1. NiCuAl2 (R3m): DFT-PBEsol resistivity times mean free path, ρλ (in the basal plane) 10.66 10⁻¹⁶ Ω m², resistivity times mean free path, ρλ (along c) 10.64 10⁻¹⁶ Ω m², Poisson's ratio (Hill average) 0.301, longitudinal speed of sound in a polycrystal 6.203 km/s, transverse speed of sound in a polycrystal 3.306 km/s, elastic Debye temperature 471.4 K
2. TaRu2Co (P4/mmm): DFT-r2SCAN resistivity times mean free path, ρλ (in the basal plane) 5.843 10⁻¹⁶ Ω m², resistivity times mean free path, ρλ (along c) 6.091 10⁻¹⁶ Ω m²